DFT results

According to DFT (r2SCAN), Nb2VIr9 in P4/mmm has a unit cell volume (12 atoms) of 173.9 Å³.